Computed values

Calculations on Sc2Fe2C3 (space group C2/m) with DFT-r2SCAN yield a Sc 3d PDOS at EF (states/eV/Sc atom) of 0.35, a Fe 3d PDOS at EF (states/eV/Fe atom) of 0.54 and a C 2p PDOS at EF (states/eV/C atom) of 0.14. With r2SCAN+rVV10, we obtain for Sr11P10 (space group I4/mmm, no. 139) a Sr 4d PDOS at EF (states/eV/Sr atom) of 0.13 and a P 3p PDOS at EF (states/eV/P atom) of 0.43. Calculations on CsPbCo2Br8 (space group R-3) with r2SCAN+U+rVV10 yield a Pb 6s PDOS at EF (states/eV/Pb atom) of 0.77, a Pb 6p PDOS at EF (states/eV/Pb atom) of 0.006, a Co 3d PDOS at EF (states/eV/Co atom) of 0.37 and a Br 4p PDOS at EF (states/eV/Br atom) of 0.68. Calculations on Ni2BeSi2 (space group P-3m1, no. 164) with DFT-r2SCAN yield a Ni 3d PDOS at EF (states/eV/Ni atom) of 0.25 and a Si 3p PDOS at EF (states/eV/Si atom) of 0.17. With DFT-r2SCAN, we obtain for CaLaCuZn (space group F-43m, no. 216) a Ca 3d PDOS at EF (states/eV/Ca atom) of 0.36, a La 5d PDOS at EF (states/eV/La atom) of 1.09, a La 4f PDOS at EF (states/eV/La atom) of 0.12, a Cu 3d PDOS at EF (states/eV/Cu atom) of 0.097 and a Zn 3d PDOS at EF (states/eV/Zn atom) of 0.008. Calculations on Fe4RhPd (space group F-43m, no. 216) with DFT-r2SCAN yield a Fe 3d PDOS at EF (states/eV/Fe atom) of 0.44, a Rh 4d PDOS at EF (states/eV/Rh atom) of 0.43 and a Pd 4d PDOS at EF (states/eV/Pd atom) of 0.19. Calculations on Ba8Pt2Au3 (space group C2/m) with DFT-r2SCAN yield a Ba 5d PDOS at EF (states/eV/Ba atom) of 0.74, a Pt 5d PDOS at EF (states/eV/Pt atom) of 0.052 and an Au 5d PDOS at EF (states/eV/Au atom) of 0.019. Calculations on Mg2Cu (space group Fddd, no. 70) with DFT-r2SCAN yield a Cu 3d PDOS at EF (states/eV/Cu atom) of 0.058. Calculations on Ca2Ru2Ga (space group Immm) with DFT-r2SCAN yield a Ca 3d PDOS at EF (states/eV/Ca atom) of 0.17, a Ru 4d PDOS at EF (states/eV/Ru atom) of 0.48, a Ga 4s PDOS at EF (states/eV/Ga atom) of 0.047 and a Ga 4p PDOS at EF (states/eV/Ga atom) of 0.25. Calculations on Mg2Ni3In2 (space group R-3m, no. 166) with DFT-r2SCAN yield a Ni 3d PDOS at EF (states/eV/Ni atom) of 0.39, an In 5s PDOS at EF (states/eV/In atom) of 0.043 and an In 5p PDOS at EF (states/eV/In atom) of 0.32. Calculations on Ni2PdNpO8 (space group Cmmm) with r2SCAN+U yield a Ni 3d PDOS at EF (states/eV/Ni atom) of 0.17, a Pd 4d PDOS at EF (states/eV/Pd atom) of 0.088, a Np 6d PDOS at EF (states/eV/Np atom) of 0.008, a Np 5f PDOS at EF (states/eV/Np atom) of 0.13 and an O 2p PDOS at EF (states/eV/O atom) of 0.15. With DFT-r2SCAN, we obtain for BaFePu2N4 (space group Cmcm) a Ba 5d PDOS at EF (states/eV/Ba atom) of 0.12, a Fe 3d PDOS at EF (states/eV/Fe atom) of 0.75, a Pu 6d PDOS at EF (states/eV/Pu atom) of 0.18, a Pu 5f PDOS at EF (states/eV/Pu atom) of 1.28 and a N 2p PDOS at EF (states/eV/N atom) of 0.041. With DFT-r2SCAN, we obtain for Sc3Rh4As4 (space group Immm, no. 71) a Sc 3d PDOS at EF (states/eV/Sc atom) of 0.46, a Rh 4d PDOS at EF (states/eV/Rh atom) of 0.45, an As 4s PDOS at EF (states/eV/As atom) of 0.006 and an As 4p PDOS at EF (states/eV/As atom) of 0.23. Calculations on Y2AgGe3 (space group Fmmm, no. 69) with DFT-r2SCAN yield an Y 4d PDOS at EF (states/eV/Y atom) of 0.49, an Ag 4d PDOS at EF (states/eV/Ag atom) of 0.046, a Ge 4s PDOS at EF (states/eV/Ge atom) of 0.024 and a Ge 4p PDOS at EF (states/eV/Ge atom) of 0.10. Calculations on NiInTaSe3 (space group P2_1/m, no. 11) with DFT-r2SCAN yield a Ni 3d PDOS at EF (states/eV/Ni atom) of 0.18, an In 5s PDOS at EF (states/eV/In atom) of 0.007, an In 5p PDOS at EF (states/eV/In atom) of 0.057, a Ta 5d PDOS at EF (states/eV/Ta atom) of 0.23 and a Se 4p PDOS at EF (states/eV/Se atom) of 0.048. Calculations on Sc2MgPd2Zn2 (space group C2/m) with DFT-r2SCAN yield a Sc 3d PDOS at EF (states/eV/Sc atom) of 1.01, a Pd 4d PDOS at EF (states/eV/Pd atom) of 0.11 and a Zn 3d PDOS at EF (states/eV/Zn atom) of 0.010.